Q: What does r2SCAN+rVV10 give for trigonal Ni2SbTe2 (P-3m1, no. 164)?
A: The magnetic moment is 0.00 μB/formula unit.

Task: estimate the r²SCAN result for LaAl3Ge3 (P63/mmc).
Answer: total magnetic moment per formula unit 0.00 Bohr magnetons

Task: estimate the r²SCAN result for orthorhombic VRu6Ga5 (Immm, no. 71).
Answer: magnetic moment 0.00 μB/formula unit

Q: What does rev-vdW-DF2 give for tetragonal Fe4MnGa5 (P4/mmm, no. 123) (remark: another spin order may be lower)?
A: The total spin moment per formula unit is 4.23 μB.

Q: What does r²SCAN give for PbPtBr6 (P42/m)?
A: The magnetic moment is 0.00 μB/formula unit.

Task: estimate the PBE result for orthorhombic Sr2RhO2S2 (Imm2, no. 44) (remark: another spin order may be lower).
Answer: total spin moment per formula unit 0.80 μB

Task: estimate the PBE result for cubic Ru2FeV (Fm-3m, no. 225).
Answer: magnetic moment 4.39 μB per formula unit

Q: What does r²SCAN give for orthorhombic Ti3ZnAl2 (Cmmm, no. 65)?
A: The total magnetic moment is 0.00 μB per formula unit.

Q: What does r²SCAN give for La5Co2Pt (I4/mcm)?
A: The net magnetic moment is 0.00 μB per formula unit.

Task: estimate the r2SCAN+rVV10 result for rhombohedral MgNiBr4 (R-3m, no. 166) (remark: the magnetic order is undecided).
Answer: total magnetic moment per formula unit 2.00 Bohr magnetons

Q: What does r²SCAN give for Ba2BiSbO6 (R-3)?
A: The total spin moment is 0.00 μB per formula unit.

Q: What does r²SCAN give for tetragonal Mn3Ni8Cu2Ga3 (P4/mmm, no. 123)?
A: The magnetic moment is 14.17 μB/formula unit.

Q: What does r²SCAN give for orthorhombic YTcN2 (Pnma, no. 62)?
A: The magnetic moment per formula unit is 0.00 μB.

Q: What does mBEEF give for FeAu3C6N6 (P-31m)?
A: The total spin moment is 0.02 μB/formula unit.

Task: estimate the r²SCAN result for orthorhombic TiTaFe4Al2H (Pmmm, no. 47).
Answer: total magnetic moment 0.00 μB/formula unit

Q: What does r2SCAN+rVV10 give for Ti5TaC4 (P3m1) (remark: another spin order may be lower)?
A: The magnetic moment is 1.05 μB per formula unit.

Task: estimate the r2SCAN+rVV10 result for orthorhombic Cs2Mg3S4 (Ibam, no. 72).
Answer: magnetic moment per formula unit 0.00 μB

Q: What does r2SCAN+rVV10 give for triclinic CaNbO4 (P-1, no. 2)?
A: The total spin moment is 0.00 μB/formula unit.

Task: estimate the revPBE+D3 result for monoclinic KEuGeS4 (P21, no. 4).
Answer: magnetic moment 6.10 μB/formula unit

Q: What does LDA give for rhombohedral Os2Nb4N3 (R3m, no. 160)?
A: The M_tot is 0.00 μB per formula unit.

Q: What does PBE give for LiCa2Ag (Fm-3m)?
A: The magnetic moment per formula unit is 0.00 μB.

Task: estimate the r²SCAN result for orthorhombic calcium silicon nitride (CaSiN2) (P212121, no. 19).
Answer: net moment 0.00 μB/formula unit

Q: What does PBEsol give for tetragonal CaAu2 (I4/mmm, no. 139)?
A: The total magnetic moment is 0.00 μB/formula unit.

Q: What does r²SCAN give for triclinic MgHg3As16 (P1, no. 1)?
A: The M_tot is 0.00 μB per formula unit.